Simulation summary

## Ca2AuNi2 (space group Immm)
AM05 results
volume: 18.9 Å³ per atom

## Ta5Nb2W5 (space group C2/m)
DFT-r2SCAN results
elastic constant (C11): 351 GPa
elastic constant (C12): 191 GPa
elastic constant (C13): 184 GPa
elastic constant (C22): 327 GPa
elastic constant (C23): 216 GPa
elastic constant (C33): 321 GPa

## MgSnAs2 (space group Pna21)
r2SCAN+D3(BJ) results
lowest optical phonon at the zone centre (negative if imaginary): 47.31 cm⁻¹

## PbSiO3 (space group Pm-3m), -4.5% biaxial strain in the (001) plane, other dimensions held
DFT-r2SCAN results
lowest optical phonon at the zone centre (negative if imaginary): 150.1 cm⁻¹
mean electronic relative permittivity: 5.479
long-wavelength refractive index (mean over directions): 2.341
lab value: unstrained PbSiO3 (monoclinic): refractive index 1.961 (at 589 nm, anisotropic crystal)

## InP1−xSbx (x = 0.111) (space group F-43m), randomly substituted solid solution
r2SCAN+rVV10 results
mixing energy: 15.8 meV/atom
interaction parameter: 0.321 eV per shared site
density: 4.91 g/cm³
volume above Vegard's law: -0.2 %

## Pb3Cu3(PO4)4 (space group C2/c)
r2SCAN+rVV10 results
shear modulus: 33 GPa
Young's modulus: 86 GPa

## FeCo7Pd4 (space group P3m1), Zn substitutional on Co (Zn_Co) (site 1 of 7), 14.3% Zn
HSEsol results
density of states within about 0.4 eV of the Fermi level: 0.353 states/eV per atom
spin polarisation near the Fermi level: -34.28 %
net spin moment of the cell: 16.47 μB
largest spin moment on one atom: 3.290 μB

## Ca3Au2Pb3 (space group P-62m)
DFT-r2SCAN results
wavelength (dip in reflectance): 470 nm
reflectance (dip in reflectance): 49 %

## LiC (011) [Immm] deposited on calcium molybdate (001) [I41/a]
r2SCAN+rVV10 results
work of separation: 0.676 J/m²
shortest distance across: 1.91 Å
interface dipole: -0.366 eV

## LaCuSiN (space group P4/nmm)
DFT-r2SCAN results
bulk modulus: 131 GPa

## LiY(CN2)2 (space group Pbcn)
DFT-r2SCAN results
nearest neighbours (C–N): 1.22 Å
nearest neighbours (Li–N): 2.19 Å
nearest neighbours (Y–N): 2.32 Å

## Fm-3m Co(100) on P42/nmc HfO2(001)
r2SCAN+rVV10 results
shortest distance across: 2.05 Å
interface dipole: -0.18 eV

## Ca2FeO4 (space group I4/mmm)
DFT-r2SCAN results
magnon bandwidth: 326 meV

## NaCuSnCl6 (space group P-31c)
r2SCAN+rVV10 results
mean Bader charge (Na): 0.89 e
mean Bader charge (Cu): 0.74 e
mean Bader charge (Sn): 2.11 e
mean Bader charge (Cl): -0.62 e

## zinc blende CoN, (110) surface
DFT-r2SCAN results
work function: 5.08 eV

## LaMg8Zn4 (space group I4/mmm)
DFT-r2SCAN results
electron phonon coupling lambda: 0.25
three lowest branches share of lambda: 22 %
superconducting temperature: 0.00 K
superconducting temperature anisotropic: 0.00 K
Sommerfeld coefficient with phonon enhancement: 11 mJ/(K² mol of formula units)
states of both spins at Fermi level: 0.28 per eV per atom

## Ir3Ni3Ge2Si (space group P-62m)
HISS+SOC results
theoretical band gap: 0.00 eV

## Ni12AlAs3 (space group P4/mmm)
DFT-PBEsol results
density of states within about 0.4 eV of the Fermi level: 0.766 states/eV per atom
shear modulus (Hill average): 85.29 GPa
Young's modulus (Hill average): 225.3 GPa
elastic constant C11: 301.8 GPa
elastic constant C12: 163.5 GPa
elastic constant C13: 165.6 GPa

## In2Se2S (space group I41md), p-type transport
HSE06 with spin–orbit coupling results
Seebeck coefficient at 300 K (doping 1e+18 per cm³): 491 μV/K
Seebeck coefficient at 300 K (doping 1e+19 per cm³): 302 μV/K
Seebeck coefficient at 300 K (doping 1e+20 per cm³): 159 μV/K
Seebeck coefficient at 300 K (doping 1e+21 per cm³): 73 μV/K

## RbCoMn2O6 (space group P-31m), (0001) surface
r2SCAN+U results
surface ionization energy: 3.40 eV

## Li3TiV3O8 (space group C2/m)
r2SCAN+U results
effective density of valence states at 300 K: 8.1e+19 per cm³
distance to the next valence band of its spin: 0.19 eV
distance to the valence top of the other spin: 0.15 eV

## CoGe4 (space group I4/mmm)
DFT-r2SCAN results
absorption of a small sphere in water (400 to 700 nm): 9.5 μm²/μm³
absorption of a small sphere in water (700 to 1350 nm): 4.4 μm²/μm³

## YCu2InO4 (space group P-3m1)
DFT-r2SCAN results
volume: 14.5 Å³ per atom

## CuAgSn8 (space group C222)
WC results
remark: doubtful: it includes the strain energy of another functional's geometry
energy of mixing from AgSn4 and CuSn4 in the Ccce structure: 0.421 meV/atom

## In2SnTe3S2 (space group P1)
DFT-r2SCAN results
mean electron mass: 0.26 electron masses

## Cu2NiTeO6 (space group I212121)
r2SCAN+U results
hole mass (along c): 5.1 m_e
hole mass (along b): 10 m_e
hole mass (along a): 12 m_e

## BaAuGeTe3 (space group P21/m)
r2SCAN+rVV10 results
quadrupole coupling size (Ge): 19.6 MHz
highest NQR line (Ge): 3.25 MHz

## Mg10ZnIn6 (space group P-31m)
DFT-r2SCAN results
interband ε2 (3 eV): 6.7
interband ε2 (5 eV): 1.3

## KNaNdTaO5 (space group P4/nmm), K monovacancy (V_K)
r2SCAN with HSE06 band edges results
remark: further charges may be stable; 4f levels left out
transition level above valence band (0/-1): 1.15 eV
transition level below conduction band (0/-1): 3.82 eV

## K2NaNbOF5 (space group I4mm)
DFT-r2SCAN results
electron mass (in the ab plane): 29 m_e
electron mass (along c): 14 m_e

## MgNb15N20 (space group Cm), no spin
DFT-r2SCAN results
volume: 11.2 Å³ per atom

## YMoGe3 (space group P63/mmc)
DFT-r2SCAN results
shear modulus: 48.3 GPa
Young's modulus: 128 GPa
Poisson ratio: 0.33
density: 7.08 g/cm³
hydrostatic bulk modulus: 123 GPa
universal anisotropy index: 0.73